Ru₂BaP₂ (space group I4/mmm, No. 139) / DFT (r2SCAN) / calculated band gap: 0.00 eV
melt-quenched amorphous LaAlO₃, substitutional Ti impurity at the La site (Ti_La), averaged over sites / hybrid DFT (HSE06) (remark: this method failed its lab check; a learned potential made the glass) / transition level above valence band (+1/0): 3.56 eV / transition level below conduction band (+1/0): 1.70 eV / transition level above valence band (0/-1): 4.71 eV / transition level below conduction band (0/-1): 0.56 eV